Compound	Space group	System	Functional	Remark	Result
Na2USe4	Cmmm, orthorhombic	-	r²SCAN	-	r2SCAN gap without the coupling 0.58 eV
NbCuAg	P63/mmc, hexagonal	-	MACE-MPA-0 (machine-learned potential)	-	formation energy 0.18 eV per atom
Ge impurity at the In site of the TiN(001)/InP(001) heterointerface	-	at a coverage of 1.43 × 10¹⁴ atoms cm⁻²	HSE	a nearly equal site gives another shift; the Fermi level reaches a band edge; a coarse k-mesh; an idealized interface; the same calculation in r2SCAN failed its lab check on Si and Ge	shift of the electron barrier (doped less clean) 0.08 eV
BaPtO3	P63mc	-	r²SCAN	-	elastic constant (C11) 115 GPa; elastic constant (C12) 41.2 GPa; elastic constant (C13) 28.7 GPa; elastic constant (C33) 237 GPa; elastic constant (C44) 10.4 GPa
Cd2Ru3O8	C2/m	-	MACE-MPA-0 (machine-learned potential)	-	bulk modulus 113 GPa
CdAs2	I4122	-	r²SCAN	-	elastic constant C44 33.67 GPa; Poisson's ratio (Hill average) 0.288
LiNbIrIn	F-43m, cubic	-	r²SCAN	-	bulk over shear modulus 2.20; longitudinal sound speed 5.02 km/s; transverse sound speed 2.67 km/s; mean sound speed 2.98 km/s; Debye temperature 353 K; minimum lattice thermal conductivity 0.91 W/(m K)
PbPdPaSe3	P21/m	-	r²SCAN+rVV10 shifted to the HSE06 gap	-	computed onset above band gap 0.19 eV; onset of direct absorption at 10 per μm 1.79 eV; direct absorption at 589 nm 7.5 per μm; efficiency of an ideal solar cell 0.5 μm thick by direct absorption 25.4 %